Compound & Symmetry & Case & Functional & Mean relative phonon linewidth at 300 K (BTE, r2SCAN, one element's mass changed) [%] & Share of κ_lat due to interband phonon tunnelling at 300 K (r2SCAN, Boltzmann equation, mass substitution on one element) [%] & Relative weight of four-phonon processes in the scattering of heat-conducting phonons at 300 K after changing the mass of one atomic species (r2SCAN Boltzmann transport) [%] & κ-weighted median phonon MFP at 300 K with mass substitution on one element (Boltzmann transport, r2SCAN meta-GGA) [nm] \\
\hline
Hf6PtC4 & Cmcm & temperature: 300, mass of: C, mass: 60.0 & Boltzmann equation in r2SCAN+rVV10, with C's mass set to 60 & 0.39 & 1.83 & 2.4 & 60.5 \\